First-principles data

Cd$_{4}$BeSe$_{5}$ (I-4), Li substitutional on Be (LiBe) / r2SCAN+rVV10 with HSE06 band edges / acceptor level (0/-) above E$_{v}$ 0.09 eV / acceptor level (0/-) below E$_{c}$ 1.88 eV
C32H22F10N2O6 (P-1), F vacancy, site 2i at 0.4 0.01 0.69 / DD-RSH-CAM / donor level (+/0) above E$_{v}$ 1.72 eV / donor level (+/0) below E$_{c}$ 3.59 eV / acceptor level (0/-) above E$_{v}$ 3.29 eV / acceptor level (0/-) below E$_{c}$ 2.02 eV
CdZnTe$_{2}$ (Cm), Dy substitutional on Cd (DyCd), site 2a at 0.24 0 0.91 / r2SCAN+rVV10 with HSE06 band edges (remark: 4f levels left out) / transition level (+/-) above E$_{v}$ 1.68 eV / transition level (+/-) below E$_{c}$ 0.16 eV
Rb$_{2}$Bi$_{2}$(SeO$_{3}$)$_{3}$F$_{2}$ (Cm), Rb-on-Bi antisite defect (RbBi), site 2a at 0.71 0 0.18 / r2SCAN with HSE06 band edges (remark: further charges may be stable) / double acceptor level (-/2-) above E$_{v}$ 1.35 eV / double acceptor level (-/2-) below E$_{c}$ 3.18 eV
LiTa$_{3}$O$_{8}$ (C2/c), C substitutional on O (CO), site 8f at 0.12 0.2 0.6 / HSE06 hybrid DFT (remark: further charges may be stable) / transition level (4+/2+) above E$_{v}$ 2.96 eV / transition level (4+/2+) below E$_{c}$ 1.98 eV / transition level (2+/2-) above E$_{v}$ 3.24 eV / transition level (2+/2-) below E$_{c}$ 1.70 eV
zincite (zinc oxide), O-site vacancy neighboring a Sn substitutional on Zn (VO–SnZn) / HSE06 hybrid DFT (remark: Sn_Zn–v_O(+4) may not be converged) / transition level (4+/2+) above E$_{v}$ 0.02 eV / transition level (4+/2+) below E$_{c}$ 2.51 eV
C16H12K2O6 (P21/c), Cl on O's site, site 4e at 0.08 0.66 0.32 / r2SCAN+rVV10 with HSE06 band edges / donor level (+/0) above E$_{v}$ 2.67 eV / donor level (+/0) below E$_{c}$ 2.03 eV / acceptor level (0/-) above E$_{v}$ 4.62 eV
Zn$_{5}$Te$_{4}$S (Imm2), H in an interstitial position (H$_\text{i}$) / DD-RSH-CAM / transition level (+/-) above E$_{v}$ 1.27 eV / transition level (+/-) below E$_{c}$ 1.09 eV